First-principles data

Formula, Symmetry, Method, Result
Ti5Si3(10-10) covered by Ti2AlN(0001), -, r2SCAN+rVV10, work of separation per unit area 4.60 J/m²; closest atomic contact across the interface 2.52 angstrom; work function difference (Ti2AlN minus Ti5Si3) 0.20 eV
LuLa3O6, "P21/c, monoclinic", r2SCAN, V/N 16 Å3/atom
Au2Pd3Mg2, "C2/m, monoclinic", r2SCAN, ⟨q_Bader⟩(Mg) 1.62 e; ⟨q_Bader⟩(Pd) -0.50 e; ⟨q_Bader⟩(Au) -0.87 e
K2PtCl6-type MoRb2Br6, -, r2SCAN+U+rVV10, theoretical band-gap energy 0.7 eV